r²SCAN with HSE06 band edges gives substitutional Si on the Al site in Cu2Al2Se3S in No. 5 (at the allowed chemical potentials that minimize its formation energy) (remark: further charges may be stable) a defect formation energy at mid-gap of 0.92 eV.